First-principles data

formula & symmetry & theory & result \\
\hline
CoPt$_{2}$Ni$_{4}$ intermetallic & No. 2 & r²SCAN & unit-cell volume (7 atoms) 85.31 Å³; volume per atom 12.19 Å³ \\
LaCoGe$_{3}$ (lanthanum cobalt germanide) & No. 107 & HISS & volume of the unit cell 180.7 Å³; number of formula units Z 2 \\
Pt$_{3}$SnO$_{8}$ (platinum tin oxide) & No. 6 & r²SCAN & cell volume V (Z = 2) 298.8 Å³ \\
stannite Cu2ZnGeSe4 & I-42m & SCAN & volume of the unit cell (Z = 2) 346.2 Å³; volume per atom 21.64 Å³ \\
Sc3Ta3Cd2 & P-4m2 & PBE & unit-cell volume (8 atoms) 161.6 Å³ \\
LaZn$_{2}$Sb$_{2}$ (lanthanum zinc antimonide) & No. 63 & r²SCAN & unit-cell volume 487.8 Å³; number of atoms in the cell 20; volume per atom 24.39 Å³ \\
inyoite (CaB$_{3}$O$_{3}$(OH)$_{5}$·4H$_{2}$O) & - & PBEsol & cell volume V 930.3 Å³; number of atoms in the cell 116 \\
InGa$_{2}$Al$_{3}$As$_{6}$ (indium gallium aluminum arsenide) & No. 8 & PBE+D4 & unit cell volume 572.3 Å³; number of atoms in the cell 24 \\
Cd$_{2}$ScBiO$_{6}$ (cadmium scandium bismuth oxide) & No. 146 & PBE0+SOC & volume of the unit cell (hexagonal axes, 30 atoms) 385.3 Å³ \\
NaCoGe$_{2}$O$_{6}$ & No. 162 & r²SCAN & cell volume (Z = 1) 117.9 Å³ \\
Hg$_{3}$ZnTe$_{4}$ (mercury zinc telluride) & No. 121 & HSE06+D3 & unit cell volume 508.5 Å³; number of formula units Z 2 \\
CdHg$_{2}$Se$_{2}$Te & No. 36 & PBEsol & unit cell volume (Z = 4) 731.2 Å³ \\
Rb$_{3}$Cr$_{3}$Te$_{5}$S & No. 8 & PET-OMat-S (machine-learned potential) & unit-cell volume (Z = 2) 714.4 Å³ \\
MgCd2O3 & C2/m & HSEsol & volume of the unit cell (24 atoms) 276.0 Å³ \\
SrMg$_{2}$Bi$_{2}$ intermetallic & No. 164 & PET-MAD-S 1.6 (machine-learned potential) & volume of the conventional unit cell 162.1 Å³; number of formula units Z 1 \\
Ca$_{2}$AuAs (calcium gold arsenide) & No. 160 & LDA & volume of the conventional unit cell (hexagonal axes) 311.2 Å³; number of formula units Z 3 \\
MoPtNi$_{2}$ intermetallic & No. 139 & GAM & conventional cell volume 105.4 Å³; number of atoms in the cell 8 \\
Ce$_{8}$BiTh$_{3}$O$_{24}$ (cerium bismuth thorium oxide) & No. 156 & r²SCAN & volume of the conventional unit cell (36 atoms) 496.4 Å³ \\
magnetite (triiron tetraoxide) & - & SevenNet-0 (machine-learned potential) & unit-cell volume (56 atoms) 627.5 Å³; volume per atom 11.21 Å³ \\
Ra$_{2}$HfO$_{4}$ (radium hafnium oxide) & No. 139 & r²SCAN & volume of the conventional unit cell 247.1 Å³; number of formula units Z 2 \\
Mg$_{2}$ZnNiO$_{4}$ (magnesium zinc nickel oxide) & No. 6 & HSE06 & conventional cell volume 94.51 Å³; number of formula units Z 1 \\
Bi$_{4}$O$_{4}$Cl$_{3}$Br & No. 38 & SevenNet-0+D3(BJ) (machine-learned potential) & unit cell volume 458.9 Å³; number of formula units Z 2 \\
L12 VPd$_{3}$ & - & MS1 & volume of the conventional unit cell 57.59 Å³; number of atoms in the cell 4 \\
YScInN$_{3}$ (yttrium scandium indium nitride) & No. 107 & PBEsol & cell volume V (Z = 2) 153.3 Å³ \\